Simulation summary

the Ca1 Ga6 Y2(30-32) surface (P6/mmm, No. 191) was studied in r²SCAN, where its surface energy per unit area equals 1.18 J m⁻².
Within r2SCAN+rVV10 shifted to the HSE06 gap, C22H27Cl2NSn (C2) is found to have a refractive index at 589 nm at 19° to the c axis of 1.78, a refractive index for 589 nm light polarised at an angle of 60° to the a-axis of 1.80 and a real part of the refractive index for E ∥ b at 589 nm of 1.80.
Within r2SCAN+rVV10, O1 Rb6 Se2 (P-3m1, No. 164) is found to have a formation energy relative to the convex hull of 0.0 meV atom⁻¹, an atomization energy per atom of 2.70 eV per atom and a crystallographic density Dx of 3.96 g/cm3.
Within r²SCAN, hafnium monosulfide (Fm-3m, No. 225) is found to have a shear modulus μ of 48 GPa and a Young's modulus of 130 GPa.
Within r2SCAN shifted to the HSE06 gap with spin–orbit coupling, Zr2Pd2GaBi (I-42d) is found to have an ordinary-ray index of refraction at a wavelength of 589 nm of 5.06 and a c-axis refractive index at 589 nm of 5.49.
A vacancy on the La sublattice (V(La)) in lanthanum oxyselenide (P-3m1, No. 164) (in the growth regime where the defect forms most readily) was studied in r2SCAN with HSE06 band edges, where its E_f(q = +1, EF = E_VBM) equals 2.90 eV, its E_f(q = 0, EF = E_VBM) equals 4.08 eV, its E_f(q = -1, EF = E_VBM) equals 4.77 eV, its E_f(q = -2, EF = E_VBM) equals 5.54 eV and its E_f(q = -3, EF = E_VBM) equals 6.53 eV.
SrHfN2 (I-42d) was studied in r2SCAN with spin–orbit coupling, where its hole-band spin splitting equals 110 meV, its SOC-induced conduction-band spin splitting equals 0.00 meV and its spin-splitting coefficient αCB equals 0.05 eV Å.
Within r²SCAN, Ba2CaBiO6 (Fm-3m) is found to have a ħω_p of 1.48 eV, a root-mean-square Fermi velocity of 1.39 ×10⁵ m/s, a ρλ of 34.5 ×10⁻¹⁶ Ω m² and a transport spin polarization of -100 %.
Within GGA-PBEsol, C4H10 (P2_1/c, No. 14) is found to have a conduction-band effective mass of 2.13 m_0.
Ba2 Bi1 Ca2 Sb1 Se1 (I4mm, No. 107) was studied in r2SCAN+rVV10 and r2SCAN (remark: signs depend on the cell's orientation), where its d15 equals -2.7 pC/N, its d31 equals 0.3 pC/N and its d33 equals -1.2 pC/N.
Nb6Ru5Cu (Immm) was studied in r²SCAN, where its Nb–Ru nearest-neighbor distance equals 2.68 angstrom and its Nb–Cu nearest-neighbor distance equals 2.76 angstrom.
Pd(111)/TiN(001) (rock salt type) was studied in r2SCAN+rVV10, where its work of separation equals 2.71 J m⁻², its work of adhesion (lesser of the work of separation and twice the metal surface energy) equals 2.71 J m⁻² and its interfacial distance equals 2.29 angstrom.